{"formula": "MgZnO2", "sg": "P4/mmm", "case": "shear strain of +3% between the [001] and [100] directions", "xc": "HSE06@PBE", "calculated band gap [eV]": 3.49, "measured": "Mg0.5Zn0.5O (alloy): band gap = 4.5 eV (film)"}
{"formula": "AuZn4Ga4", "sg": "I4/mmm", "xc": "r²SCAN", "volume [Å³ per atom]": 16.0}
{"formula": "rhombohedral PbZrO3", "sg": "R3c", "xc": "r²SCAN", "hydrostatic piezoelectric coefficient [pC/N]": 49.2, "least principal strain coefficient in a field along the polar axis [pC/N]": 11.5, "largest piezoelectric shear coefficient [pC/N]": 103.6, "largest coupling of a shear thickness vibration [%]": 41.0}
{"formula": "Pd", "case": "neutral monovacancy (VPd), 27 atoms/cell", "xc": "r²SCAN", "remark": "doubtful", "density of states within about 0.4 eV of the Fermi level [states/eV per atom]": 1.514}